DFT results

r2SCAN gives SrB2O3F2 (space group P321, No. 150) a volume per atom of 9.7 Å3/atom.

r2SCAN gives WMgO4 (space group Pbcn, No. 60) (for T = 600 K) a phononic part of the thermal conductivity of 3.0 W m-1 K-1, a monoisotopic lattice thermal conductivity of 3.0 W m-1 K-1, a phonon thermal conductivity κ_ph in grains of size 100 nm of 2.5 W m-1 K-1, a phonon thermal diffusivity D_ph of 0.88 mm²/s, an isochoric heat capacity Cv of 3.37 MJ/(m³ K) and an anharmonic phonon line width in % of frequency (heat-capacity-weighted average) of 4.2.

r2SCAN predicts that Cu6BaGe2S8 (space group Pbcm, No. 57) has an electric field gradient (EFG) V_zz at barium nuclei of -9.24 ×10²¹ V/m², a Ba-site field-gradient asymmetry parameter of 0.48, a magnitude of the Ba quadrupole coupling constant of 52.7 MHz and a highest pure quadrupole resonance frequency of barium of 27.4 MHz.

r2SCAN+U predicts that ScFeTeO6 (space group P4_2nm, No. 102) has an energy above hull (E_hull) of 18 meV atom⁻¹, a density of 5.29 g/cc and a heat of formation with spin-orbit effects included of -2.125 eV per atom.

r2SCAN+rVV10 gives ZrNBr (space group R-3m) (at 600 K) a cubic-to-harmonic force ratio in percent at classical thermal displacements of 17, a four-phonon scattering as a percentage of all scattering of heat-carrying phonons of 10 and a percentage of lattice thermal conductivity from wave-like tunnelling of 2.

r2SCAN+U predicts that Ca2CrNbO6 (space group I4/m) has a ΔE to next VB (same spin) of 0.27 eV.

HSE06 gives BiMnCa2O6 (space group C2/m, No. 12) (-2.4% uniaxial strain parallel to [010]) a total magnetic moment per atom of 0.36 μB per atom.

HSE06 gives NiHf2Si2 (space group C2/m, No. 12) ((001) plane strained biaxially by +2.4%) a volume per atom of 15.9 Å3/atom.